Computed values

| compound | space group | functional | remark | result |
|---|---|---|---|---|
| zirconium silicon telluride (ZrSiTe) | P4/nmm | r²SCAN+D4 | - | net magnetic moment 0.00 μB per formula unit |
| Ti2GeO6 | P-1 | r2SCAN | - | total spin moment 0.00 μB per formula unit |
| Cr3KO8 | P2_1/c | r²SCAN+U | - | total spin moment per formula unit 0.00 μB |
| CaGeTe2 | R-3m | optB86b-vdW | - | net moment 0.00 μB/formula unit |
| NiPd3Co2Fe2 | P2/m | PBE | another spin order may be lower | magnetic moment 11.28 μB/formula unit |
| A-site-ordered perovskite Fe4Cu3GdO12 | - | r²SCAN+U | - | net magnetic moment 0.00 μB/formula unit |
| NbCo3Ge2 | P4/mmm | WC | another spin order may be lower | total magnetization per formula unit 1.05 Bohr magnetons |
| CrMnTlI6 | P-31c | r²SCAN+U+rVV10 | - | net moment 8.00 μB/formula unit |
| copper divanadate (Cu2V2O7) | P-1 | r²SCAN+U | - | net magnetic moment 0.00 μB per formula unit |
| GaNi | P6/mmm | r2SCAN | - | magnetic moment 0.00 μB/formula unit |
| Zr4Hf3Au2N6 | R-3m | r2SCAN | - | total magnetic moment 0.00 μB/formula unit |
| Ga24GeSi5O48 | P2/m | r²SCANh | - | total magnetization per formula unit 0.00 Bohr magnetons |
| AlRuO4 | P-421m | r2SCAN | - | magnetic moment 0.00 μB/formula unit |
| Ag2Sr3O6 | Pmmm | r2SCAN | - | magnetic moment per formula unit 0.00 μB |
| half-Heusler niobium iron antimonide | - | HSE06+D3 | - | total spin moment 0.00 μB per formula unit |
| Rh3FeTi8 | P4/mmm | r2SCAN | - | total magnetic moment 0.15 μB per formula unit |